DFT results

| crystal | space group | functional | remark | total spin moment per formula unit [μB] |
|---|---|---|---|---|
| MnTi₅Ba₆O₁₈ | P3m1 | DFT-r2SCAN | another spin order may be lower | 3.0 |
| RuPbTeO₆ | P3̄1c | r2SCAN+rVV10 | - | 0.00 |
| NiSc₂Si₆ | Cmmm | DFT-r2SCAN | - | 0.00 |
| PtCuO₂ | Pmna | DFT-r2SCAN | - | 0.00 |
| In₃Pt₄Zr₄Te | P4̄3m | DFT-r2SCAN | - | 0.00 |
| CuPtCo₂ | Pmmm | DFT-PBEsol | another spin order may be lower | 3.77 |
| Sm₂OSeF₂ | P6₃/m | DFT-r2SCAN | 4f moments left out | 0.00 |
| RuRe | Pm3̄m | DFT-r2SCAN | another spin order may be lower | 1.05 |
| Ag₃V₄BaO₁₂ | Im3̄ | PBE+U | another spin order may be lower | 1.0 |
| Ni₆YSi₄ | P6̄m2 | DFT-r2SCAN | - | 0.00 |
| Zn₆Co₂Ir₉B₅ | Pmm2 | DFT-PBE | - | 0.35 |
| Zn₂Mg₅As₂Te₄ | P3̄m1 | r2SCAN+rVV10 | - | 0.00 |
| Mg2Sn(CN2)N2 | P-3m1 | DFT-r2SCAN | - | 0.00 |
| Zr₄FeS₈ | C2/m | DFT-r2SCAN | - | 0.00 |
| Ag2CuSbS4 | I-4 | r2SCAN+rVV10 | - | 0.00 |
| Fe₃Li₃SbO₈ | C2/m | PBE+U | other calculations of this phase find no net moment | 4.00 |